formula; symmetry; functional; remark; energy of mixing from Na2Li2ZrO4 and Na2Li2ZrS4 in the C2/m structure [meV/atom]
Na2Li2ZrS2O2; C2/m; GGA-PBEsol; doubtful: the cell and its end members may not have kept one structure; 41.90